| Compound | Space group | Theory | Result |
|---|---|---|---|
| Pt5Ni2V | Pbam, No. 55 | r2SCAN meta-GGA | field gradient Vzz (V) 1.94 ×10²¹ V/m²; field gradient's asymmetry (V) 0.25; quadrupole coupling size (V) 2.44 MHz; highest NQR line (V) 0.520 MHz; field gradient Vzz (Ni) -2.38 ×10²¹ V/m²; field gradient's asymmetry (Ni) 0.18 |
| Pt3TaY2Si4 | P-4m2, No. 115 | r2SCAN meta-GGA | field gradient Vzz (Y) -2.22 ×10²¹ V/m²; field gradient's asymmetry (Y) 0.80; field gradient's asymmetry (Ta) 0.00 |
| Cr2V6Ti | C2/m, No. 12 | r2SCAN meta-GGA | field gradient Vzz (Ti) -1.90 ×10²¹ V/m²; field gradient's asymmetry (Ti) 1; quadrupole coupling size (Ti) 11.4 MHz; highest NQR line (Ti) 2.17 MHz; field gradient Vzz (Cr) -0.91 ×10²¹ V/m²; field gradient's asymmetry (Cr) 0.96 |
| VCu2KBr8 | P-1, No. 2 | r2SCAN+rVV10 | field gradient Vzz (K) -1.34 ×10²¹ V/m²; field gradient's asymmetry (K) 0.15; quadrupole coupling size (K) 1.96 MHz; highest NQR line (K) 0.983 MHz; field gradient Vzz (Cu) -6.96 ×10²¹ V/m²; field gradient's asymmetry (Cu) 0.44 |
| Bi2In6Ca | C2/m, No. 12 | r2SCAN+rVV10 | field gradient Vzz (Ca) 1.36 ×10²¹ V/m²; field gradient's asymmetry (Ca) 0.36; quadrupole coupling size (Ca) 1.34 MHz; highest NQR line (Ca) 0.283 MHz; field gradient Vzz (Bi) 35.7 ×10²¹ V/m²; field gradient's asymmetry (Bi) 0.44 |
| MnSr2Cl6 | P21/c, No. 14 | r2SCAN+U+rVV10 | field gradient Vzz (Sr) -3.09 ×10²¹ V/m²; field gradient's asymmetry (Sr) 0.28; quadrupole coupling size (Sr) 22.8 MHz; highest NQR line (Sr) 3.77 MHz; field gradient Vzz (Mn) -2.05 ×10²¹ V/m²; field gradient's asymmetry (Mn) 0.95 |
| ScAgSi2O6 | C2/c, No. 15 | r2SCAN meta-GGA | field gradient Vzz (Si) -3.15 ×10²¹ V/m²; field gradient's asymmetry (Si) 0.13 |
| Cu3NiSr2Sb4 | P-4m2, No. 115 | r2SCAN meta-GGA | field gradient Vzz (Sr) 1.19 ×10²¹ V/m²; field gradient's asymmetry (Sr) 0.74; quadrupole coupling size (Sr) 8.75 MHz; highest NQR line (Sr) 1.39 MHz |
| Bi4FrF13 | I-4, No. 82 | r2SCAN meta-GGA | field gradient Vzz (Fr) -30.9 ×10²¹ V/m²; field gradient's asymmetry (Fr) 0.00; field gradient Vzz (Bi) -36.7 ×10²¹ V/m²; field gradient's asymmetry (Bi) 0.32; quadrupole coupling size (Bi) 374 MHz; highest NQR line (Bi) 61.9 MHz |
| CrPd14Te | P4/mmm | r2SCAN meta-GGA | field gradient Vzz (Cr) 1.33 ×10²¹ V/m²; field gradient's asymmetry (Cr) 0.00; quadrupole coupling size (Cr) 4.81 MHz; highest NQR line (Cr) 2.40 MHz; field gradient Vzz (Te) -4.25 ×10²¹ V/m²; field gradient's asymmetry (Te) 0.00 |
| Sn3SeS2 | Immm, No. 71 | r2SCAN+rVV10 | field gradient Vzz (Se) -2.27 ×10²¹ V/m²; field gradient Vzz (S) 0.49 ×10²¹ V/m²; quadrupole coupling size (S) 0.819 MHz; highest NQR line (S) 0.410 MHz |
| RbCuC2 | P42/mmc | r2SCAN meta-GGA | field gradient Vzz (Rb) -1.03 ×10²¹ V/m²; field gradient's asymmetry (Rb) 0.00; quadrupole coupling size (Rb) 3.33 MHz; highest NQR line (Rb) 1.67 MHz; field gradient Vzz (Cu) -18.9 ×10²¹ V/m²; field gradient's asymmetry (Cu) 0.07 |